Simulation summary

| formula | space group | functional | ΔHf [eV atom⁻¹] |
|---|---|---|---|
| RbKBr2 | Fm-3m | RPA@r2SCAN | -2.0 |
| Na2O3Zn2 | P21/c | r²SCAN | -1.6 |
| MoRu | Pmmn | TM | 0.1 |
| CaO8Ti4 | C2/m | r2SCAN+U | -3.2 |
| Ni4Rh | I4/m | MACE-MPA-0 (machine-learned potential) | 0.0 |
| Ba2N2Ru | I4/mmm | PET-OMat-S (machine-learned potential) | -0.4 |
| titanium aluminium carbide 312 (Ti3AlC2) | P63/mmc | MS2 | -0.8 |
| CoTi4Zn3 | P4/mmm | r²SCAN | -0.3 |
| S8TiV2W | Pmm2 | r2SCAN+D3(BJ) | -1.1 |
| Pb6S2Se3Te | C2/m | r²SCAN | -0.6 |
| KNaO2Rb2 | Ibam | r²SCAN | -1.1 |
| CoB2O4 | Cc | r2SCAN+U | -2.2 |